crystal  space group  functional  remark  result
Ce2TaIr4Si3  P-4m2  DFT-r2SCAN  -  magnetic moment 0.00 μB/formula unit
AgBrOPb  P4/nmm  HSE06+D3  -  total moment μ_tot 0.00 μB per formula unit
P₂ScTi  R3̄m  r²SCAN+rVV10  -  total spin moment 0.00 μB/formula unit
CoCuMnV  Pmmm  mBEEF  doubtful; another spin order may be lower  total magnetic moment per formula unit 1.86 μB
Co₈HfNb₃Ru₄  Pm3̄m  DFT-PBEsol  another spin order may be lower  net magnetic moment 11.56 μB/formula unit
B₂LiN₂  C2/m  DFT-r2SCAN  -  magnetic moment 0.00 μB per formula unit
Ag₂MgSiTe₄  I4̄  r²SCAN+rVV10  -  total spin moment per formula unit 0.00 μB
BaLi₂MnO₈V₂  P3̄  r²SCAN+U  the magnetic order is undecided  total magnetic moment per formula unit 0.00 μB
AgCu₂F₈La  I4̄  DFT-r2SCAN  -  total moment μ_tot 2.00 μB per formula unit
AcCuO₃  Pm3̄m  DFT-r2SCAN  -  total spin moment 0.00 μB/formula unit
F₂O₁₀PbTa₃TeTl  P2₁2₁2₁  DFT-r2SCAN  -  magnetic moment 0.00 μB per formula unit
In4As3Te  I-42m  r²SCAN+rVV10  -  net magnetic moment 0.00 μB per formula unit
Co₆Ni₄PdPt₃  P1  DFT-PBEsol  another spin order may be lower  net magnetic moment 14.57 μB/formula unit
Ti4CoAg3  P4/mmm  DFT-PBEsol  doubtful: it relaxed to a cell whose proportions differ from the given one's by over 8%  total magnetic moment 0.33 μB/formula unit
CaMg  Pm-3m  DFT-r2SCAN  -  total spin moment 0.00 μB per formula unit
Cs₃NiO₆  C2/m  r²SCAN+U  the magnetic order is undecided  total magnetic moment per formula unit 3.0 μB
Cl₂O₅Sb₄  P2₁/c  r²SCAN+rVV10  -  magnetic moment per formula unit 0.00 μB
NiO₂Pb  C2/c  r²SCAN+U  -  magnetic moment 0.00 μB per formula unit
CoF₂  P4₂/mnm  optB86b-vdW  in its own antiferromagnetic order  total spin moment per formula unit 0.00 μB
GeMg₃Pt₅  P4/nmm  DFT-r2SCAN  -  total spin moment per formula unit 0.00 μB
GeSn₃  P4̄m2  DFT-r2SCAN  -  total spin moment 0.00 μB/formula unit
CdDyKTe₃  Cmcm  r²SCAN+rVV10  4f moments left out  net magnetic moment 0.00 μB/formula unit
LiN₂₈Si₁₄TiW₆  R3  r²SCAN+rVV10  -  total spin moment 0.00 μB per formula unit
BH₄Li  Cc  DFT-r2SCAN  -  total spin moment 0.00 μB per formula unit